Calculated properties

Formula; Symmetry; Method; Result
Zr₇Co₆; No. 166; MACE-MPA-0 (machine-learned potential); "cell volume (hexagonal axes) 644.1 Å³; number of formula units Z 3"
YHfPt₄Si₂; No. 187; BEEF-vdW; "cell volume 140.9 Å³; number of formula units Z 1"
Pt₅AlGe; No. 123; PET-OMAD-S (machine-learned potential); cell volume (Z = 1) 107.2 Å³
zinc azide; No. 5; hybrid DFT (HSE06); "cell volume (28 atoms) 421.4 Å³; volume per atom 15.05 Å³"
Fe₅ZnO₈; No. 216; SevenNet-l3i5 (machine-learned potential); cell volume (56 atoms) 633.1 Å³
Gd₂Ni₈PbGe; No. 71; DFT (r2SCAN); cell volume (24 atoms) 354.2 Å³
CaMn₂O₄; No. 15; DFT-PBE; "cell volume 329.5 Å³; number of atoms in the cell 28"
ordered AlAs₀.₄P₀.₄Sb₀.₂; No. 44; DFT (r2SCAN); cell volume (20 atoms) 460.5 Å³
Y₅Au₂Si₂; No. 64; DFT (r2SCAN); "cell volume 870.1 Å³; number of formula units Z 4"
PbSnSe₂; No. 166; r²SCAN+rVV10; "cell volume (hexagonal axes) 334.7 Å³; number of formula units Z 3"
NpIrAl₄Si₂; No. 123; DFT (r2SCAN); "cell volume (8 atoms) 140.7 Å³; volume per atom 17.59 Å³"
NiBr3; R-3; r²SCAN+U+rVV10; "cell volume (hexagonal axes) 606.2 Å³; number of atoms in the cell 24"
GeSi₁₁; No. 25; DFT (r2SCAN); "cell volume 245.1 Å³; number of formula units Z 1"
Sr₆Al₄AsP₇; No. 1; DFT (r2SCAN); "cell volume 453.3 Å³; number of formula units Z 1"
UW₉O₃₀; No. 51; hybrid DFT (HSE06); "cell volume 1137 Å³; number of atoms in the cell 80; volume per atom 14.21 Å³"
In₂AuSb₃; No. 164; MACE-MPA-0 (machine-learned potential); "cell volume (6 atoms) 165.0 Å³; volume per atom 27.51 Å³"
quartz (silica); No. 154; MACE-MPA-0 (machine-learned potential); "cell volume 120.4 Å³; number of atoms in the cell 9"
YScGa; No. 129; PET-MAD-S 1.6 (machine-learned potential); "cell volume 147.2 Å³; number of formula units Z 2; volume per atom 24.53 Å³"
TaWSe₄; No. 59; PBE+D3(BJ); "cell volume 246.7 Å³; number of atoms in the cell 12"
PuTc₂Ge₂C; No. 123; DFT (r2SCAN); cell volume (Z = 1) 93.84 Å³
ordered HgS₀.₄Se₀.₂Te₀.₄; No. 119; DFT-PBEsol; cell volume (20 atoms) 590.4 Å³
AgAuBr₂Cl₂; No. 14; rev-vdW-DF2; "cell volume 315.0 Å³; number of formula units Z 2"
PuTe; Pm-3m; SevenNet-0 (machine-learned potential); "cell volume 55.06 Å³; number of formula units Z 1"
Mo6O3Br8; Pm-3m; DFT (r2SCAN); cell volume (17 atoms) 448.8 Å³